Computed values

Calculations on TaLiO3 [R-3c] with r2SCAN shifted to the HSE06 gap yield an onset of direct absorption at 1 per μm of 4.94 eV, a calculated onset above band gap of 0.12 eV, an onset of direct absorption at 10 per μm of 5.08 eV, a direct absorption at 589 nm of 0.00 per μm and an efficiency of an ideal solar cell 0.5 μm thick by direct absorption of 0.0 %. Calculations on HgAsP [I212121] with r²SCAN yield an energy of formation of 0.05 eV per atom. With r²SCAN, we obtain for Al7Au3Dy [R-3c] (remark: metallic, and in good metals electrons carry most of the heat) a bulk over shear modulus of 1.63, a longitudinal sound speed of 5.10 km/s, a transverse sound speed of 2.96 km/s, a mean sound speed of 3.29 km/s, a Debye temperature of 375 K and a minimum lattice thermal conductivity of 0.90 W/(m K). Calculations on Ac4SiGeI4 [P2/m] with TASK (remark: doubtful) yield a mean electron mass of 0.55 electron masses.